Simulation summary

When M-SmTaO4 is calculated with r²SCAN (remark: 4f moments left out), the magnetic moment is 0.00 μB/formula unit. When O4 Sb2 Sr1 [#12] is calculated with r²SCAN+rVV10, the net magnetic moment is 0.00 μB per formula unit. When Na3Al13Te20 [R3] is calculated with r²SCAN+rVV10, the magnetic moment is 0.00 μB/formula unit. We ran GGA-PBE on Cu1 Ru1 Sc4 [#97] and found that its net magnetic moment is 0.00 μB/formula unit. When Co1 F8 Mg1 Zn2 [#2] is calculated with GGA-PBEsol (remark: another spin order may be lower), the magnetic moment is 3.0 μB/formula unit. When LiReF8 [P4/nnc] is calculated with r²SCAN, the M_tot per f.u. is 0.00 μ_B. When Au3 Ba8 Cu1 [#166] is calculated with r²SCAN+rVV10, the magnetic moment is 0.71 μB/formula unit. When Cd1 O2 Tl2 [#166] is calculated with r²SCAN+rVV10, the total magnetic moment is 0.00 μB/formula unit.